Simulation summary

r2SCAN predicts that tetragonal LiAcOTe in P4/nmm, no. 129 has a volume of 23.3 Å³ per atom. HSE06 with spin–orbit coupling predicts that Ba2SrBi2 in Cmc21 has a undoped Seebeck coefficient with scattering by density of states (600 K) of -578 μV/K and a undoped Seebeck coefficient with scattering by density of states (900 K) of -438 μV/K. r²SCAN with HSE06 band edges predicts that a N-for-O substitution (NO) in hexagonal BaAl2O4 in P63, no. 173 (direct coordinates 0.18 0.68 0.74, Wyckoff symbol 6c) (remark: further charges may be stable) has a unpaired electrons (charge +3) of 0.00, a unpaired electrons (charge +2) of 1, a unpaired electrons (charge 0) of 1 and a unpaired electrons (charge -1) of 0.00. r2SCAN gives tetragonal ZnBeS2 in I-42d, no. 122 (evaluated at temperature T = 300 K) a lattice thermal conductivity within one 100 nm grain (a) of 7.0 W/(m K), a lattice thermal conductivity within one 100 nm grain (b) of 7.0 W/(m K) and a lattice thermal conductivity within one 100 nm grain (c) of 6.5 W/(m K). r²SCAN shifted to the HSE06 gap gives half-Heusler TiPdSn a direct absorption at 589 nm of 70 per μm and an efficiency of an ideal solar cell 0.5 μm thick by direct absorption of 9.5 %. r2SCAN predicts that WC-type CrC in P-6m2 has a colour CIELAB (L*) of 81, a colour CIELAB (a*) of 0.00, a colour CIELAB (b*) of 1 and a colour CIELAB (C*) of 1. r²SCAN+rVV10 gives orthorhombic FrAuPaTe3 in Cmcm, no. 63 an electron mass (along a) of 3.0 m_e, an electron mass (along c) of 32 m_e and an electron mass (along b) of 36 m_e. r2SCAN predicts that NiAs-type ScTe in P63/mmc, no. 194 has a spin polarisation of the current, negative for the minority spin of 0.00 %, a lowest plasma frequency of any direction of 2.66 eV, a highest plasma frequency of any direction of 3.80 eV, a resistivity times mean free path of 20.2 10⁻¹⁶ Ω m², a resistivity times mean free path, along the best axis of 13.5 10⁻¹⁶ Ω m² and a resistivity times mean free path, along the worst axis of 26.8 10⁻¹⁶ Ω m². r²SCAN+rVV10 predicts that orthorhombic SrCa2Te3 in Immm, no. 71 has a rms displacement along one axis at 0 K (Sr) of 0.045 Å, a rms displacement along one axis at 0 K (Ca) of 0.056 Å and a rms displacement along one axis at 0 K (Te) of 0.041 Å. r2SCAN predicts that a Ba-for-Rb substitution (BaRb) (next to 3 Bi and 6 K) in hexagonal Rb2K4SbBi in P-6m2, no. 187 (1 out of 6) (remark: doubtful: the moment doesn't fit the electron count, so bands are partly filled on this k-mesh) has a net spin moment of the cell of 0.750 μB and a largest spin moment on one atom of 0.035 μB. r2SCAN gives CaAg(SO4)2 in P-1 a gap slope with pressure of -19.3 meV/GPa, a calculated gap slope with log volume of 0.35 eV, a calculated least direct gap slope with log volume of 0.21 eV, a log moment slope with log volume of 0.43 and a hydrostatic bulk modulus of 18.3 GPa. r²SCAN+rVV10 gives tetragonal Ba2ZrSe2S2 in I4/mmm, no. 139 (evaluated at temperature T = 300 K) a frequency below which heat is carried (50%) of 81 cm-1 and a frequency below which heat is carried (90%) of 204 cm-1. r²SCAN+U predicts that triclinic Bi2MgCrO6 in P-1, no. 2 has a plasma frequency of 0.49 eV, a rms Fermi velocity of 1.30 ×10⁵ m/s, a resistivity times mean free path of 279 ×10⁻¹⁶ Ω m², a lowest plasma frequency of 0.39 eV, a highest plasma frequency of 0.60 eV and a resistivity times mean free path along best axis of 197 ×10⁻¹⁶ Ω m². r²SCAN+SOC predicts that the (110) surface of Sc2Au3Ag in P4mm (12.4 Å film) has a calculated band gap of 0.00 eV. HSE06 predicts that a tetragonal Co5Si(1 0 1) slab in P4/mmm, no. 123 (7.4 Å slab) has a density of states within about 0.2 eV of the Fermi level of 0.247 states/eV per atom, a spin polarisation near the Fermi level of 7.02 % and a largest spin moment on one atom of 2.162 μB. r²SCAN+rVV10 predicts that amorphous Si59Al30Zr11 oxide (remark: a learned potential made the glass; the cells have voids) has a density of 2.75 g/cm³. r²SCAN+U gives tetragonal BaLaTi2O5 in P4/mmm, no. 123 a calculated band gap of 0.00 eV. r2SCAN predicts that hexagonal HfFe6Ge4Si2 in P6/mmm, no. 191 has a bulk modulus of 154 GPa. r2SCAN gives tetragonal CaScZn2 in P4/mmm, no. 123 a field gradient Vzz (Ca) of -1.67 ×10²¹ V/m², a field gradient's asymmetry (Ca) of 0.00, a quadrupole coupling size (Ca) of 1.64 MHz, a highest NQR line (Ca) of 0.352 MHz, a field gradient Vzz (Sc) of 2.34 ×10²¹ V/m² and a field gradient's asymmetry (Sc) of 0.00. r²SCAN+rVV10 gives Pm-3m K3OI(110)/Pbcn CaNb2O6(010) a work of separation of 0.39 J/m², a shortest distance across of 2.69 Å and an interface dipole of -2.18 eV. r²SCAN+rVV10 predicts that a self-trapped hole polaron in triclinic BaAg2SnSeS3 in P1, no. 1 (remark: no self-trapped carrier was found) has a trapping energy of 0.00 eV. PET-MAD-S 1.6+D3(BJ) (machine-learned potential) predicts that tetragonal Mg2SiTe4 in I-42m, no. 121 has a shear modulus (Hill average) of 10.53 GPa, a Young's modulus (Hill average) of 27.80 GPa, an elastic constant C11 of 40.41 GPa, an elastic constant C12 of 13.39 GPa, an elastic constant C13 of 23.49 GPa and an elastic constant C33 of 30.70 GPa. r²SCAN with spin–orbit coupling gives holes in Mg2CdSeS2 in Cmc21 a highest power factor over relaxation time (300 K) of 7.7 ×10¹⁰ W/(m K² s), a highest power factor over relaxation time (600 K) of 19 ×10¹⁰ W/(m K² s) and a highest power factor over relaxation time (900 K) of 28 ×10¹⁰ W/(m K² s). r²SCAN+rVV10 predicts that tetragonal Fr2NpS4 in I4/mmm, no. 139 has a hole mass (in the ab plane) of 1.0 m_e and a hole mass (along c) of 10 m_e. r²SCAN+rVV10 predicts that GaAs has a largest acousto-optic figure of merit for longitudinal sound of 68.67 10⁻¹⁵ s³/kg, a largest Brillouin figure n⁷p²/ρv of 1691.1 10⁻⁹ m² s/kg, a change of the mean refractive index with pressure of -27.99 10⁻³ per GPa and a largest stress-optic coefficient of 21.3 per TPa. r²SCAN+rVV10 predicts that cubic Ba2AlPaS6 in Fm-3m, no. 225 has a distance to the next valence band of 0.00 eV. r²SCAN+rVV10 predicts that orthorhombic Y3P in Pnma, no. 62 has a volume of 26.4 Å³ per atom. HSE06+D3(BJ) gives monoclinic AlInSi2S6 in Cm, no. 8 (+2.4% strain applied along the [100] axis) a volume of 20.2 Å³ per atom. HSE06 gives monoclinic HgZn2Te3 in Cc, no. 9 a calculated band gap of 1.33 eV. r2SCAN predicts that orthorhombic LiAl(CN2)2 in Pbcn, no. 60 has a distance to the next valence band of 0.00 eV. r2SCAN predicts that hexagonal CeMgPt in P-62m, no. 189 has a states at the Fermi level of 1.15 per eV per atom. r2SCAN predicts that orthorhombic PtZn2 in Immm, no. 71 has a volume of 14.1 Å³ per atom.